beta-La₂WO₆(100) surface (P2₁2₁2₁), terminated by a half layer of La₄O₂ over 4 O, from the bulk band edges; DFT (r2SCAN); surface ionization potential 5.7 eV
Mg₂InH₂ (I4/mmm); DFT-PBEsol; G-modulus 27 GPa; E-modulus 69 GPa
Hf₃Co₄Ge₂Si₂ (Immm); DFT (r2SCAN); worst-axis ρ0λ 64.1 ×10⁻¹⁶ Ω m²; spin polarization of the current 26 %
Sr₂TaPt₇P₃ (I-4m2); DFT (r2SCAN); G-modulus 43.8 GPa; E-modulus 120 GPa; transverse contraction ratio 0.37; ρ_calc 13.1 g/cm3; bulk modulus (K) 154 GPa; universal anisotropy 1.7
CaYB12 (Fm-3m); DFT (r2SCAN); N_3d(EF) of Ca in states/(eV·Ca atom) 0.088; N_4d(EF) of Y in states/(eV·Y atom) 0.38; N_2p(EF) of B in states/(eV·B atom) 0.038
Rh₂TaSn (I4/mmm); DFT (r2SCAN); density of states at the Fermi level with spin-orbit coupling 0.69 per eV per atom
Cs₂PuSe₂Cl₂ (I4/mmm); r2SCAN+rVV10; absolute value of the spin moment μS at the Pu site (SOC included) 3.92 Bohr magnetons; absolute value of the spin moment μS at the Se site (SOC included) 0.13 Bohr magnetons; net spin magnetisation including spin-orbit coupling 3.85 μB per formula unit
Bi2Si3O9 (P63/m); DFT (r2SCAN); NN Si–O separation 1.61 angstrom; NN Bi–O separation 2.15 angstrom